First-principles data

Rh4Zn3Sb (Im-3m); r²SCAN; magnetic moment per formula unit 0.00 μB
Na2HfF6 (P-3m1); r2SCAN0; magnetic moment per formula unit 0.00 μB
Ca3Y2O6 (P-3m1); r²SCAN; magnetic moment per formula unit 0.00 μB
K2Mn3Si5O14 (P-1); r²SCAN (remark: another spin order may be lower); magnetic moment per formula unit 4.99 μB
Bi2PdO4 (I4mm); r2SCAN+rVV10; magnetic moment per formula unit 0.00 μB
Rb4AgZn3F12 (Im-3m); r²SCAN; magnetic moment per formula unit 1.0 μB
LuAlSeS2 (R3m); r²SCAN; magnetic moment per formula unit 0.00 μB
Na2Mn2B2O7 (Cc); r²SCAN (remark: another spin order may be lower); magnetic moment per formula unit 8.00 μB
RhSb (P63/mmc); PBE; magnetic moment per formula unit 0.00 μB
NaEuAu3P2 (R-3m); r²SCAN; magnetic moment per formula unit 7.0 μB
Ra2PbFeO6 (P4mm); r²SCAN; magnetic moment per formula unit 0.00 μB
MgVO3 (P-1); r2SCAN+U; magnetic moment per formula unit 0.00 μB
Ge2SeCl2 (P-3m1); r2SCAN+D4; magnetic moment per formula unit 0.00 μB
Pt2ZnIn (I4/mmm); r2SCAN+rVV10; magnetic moment per formula unit 0.00 μB
Fe5PtCoNi3 (P4mm); PBEsol (remark: another spin order may be lower); magnetic moment per formula unit 16.87 μB
La2FeIr4Ge3 (P-4m2); mBEEF (remark: not the ground state); magnetic moment per formula unit 2.56 μB
ZrMnGaC (P-6m2); WC (remark: another spin order may be lower); magnetic moment per formula unit 1.21 μB
NaTaWN4 (Pnma); r²SCAN; magnetic moment per formula unit 0.00 μB
CaNiO3 (Pm-3m); HSE06 (remark: doubtful; another spin order may be lower); magnetic moment per formula unit 0.65 μB
rock-salt CeSb; PBEsol (remark: other calculations of this phase find no net moment); magnetic moment per formula unit 0.77 μB
Y2Zn3 (Immm); r²SCAN; magnetic moment per formula unit 0.00 μB
CoSnNi6 (P4/mmm); r²SCAN (remark: another spin order may be lower); magnetic moment per formula unit 4.60 μB
Bi4As2S3 (Pnma); r2SCAN+rVV10; magnetic moment per formula unit 0.00 μB
Pr2WN4 (Fddd); r²SCAN (remark: 4f moments left out); magnetic moment per formula unit 0.00 μB